Computed values

Ag₃GeS₄ (Pmn2₁), +2% uniaxial strain along [001] by DFT-r2SCAN => maximum first-shell Ge–neighbour separation r_max 2.238 Å, average strain perpendicular to the loading direction -0.848 %
PtAg (P-6m2) by DFT-r2SCAN => reflectivity at 450 nm 50 %, reflectivity at 550 nm 57 %, reflectivity at 633 nm 63 %, reflectivity at 650 nm 65 %
La2HfSe5 (Pnma) by r2SCAN+rVV10 => net magnetic moment μ 0.00 Bohr magnetons per atom
Y₆PdBr₁₀ (P1̄), Se atom occupying a Br lattice site (Se_Br), site 2i at 0.45 0.82 0.09, in the growth that favours it most by r2SCAN+rVV10 with HSE06 band edges (remark: further charges may be stable) => defect formation energy at the valence band maximum (q = -1) 0.54 eV
GaSnBrCl₄ (C2/m) by r2SCAN+rVV10 => mean atomic volume 32.6 Å^3/atom
SrNi4O8 (R-3m) by r2SCANh => maximum magnetic moment on an individual atom 1.69 Bohr magnetons, saturation magnetization 0.00 T, ferromagnetic stabilization energy relative to the lowest competing magnetic order -4 meV per magnetic atom
Mg₃Ga₄Al (Pmma) by DFT-r2SCAN => avg. Bader vol. (Mg) 6.6 Å3, avg. Bader vol. (Ga) 26.9 Å3, avg. Bader vol. (Al) 17.4 Å3
PdB (I4₁/amd) by DFT-HSE06 => computed bandgap 0.00 eV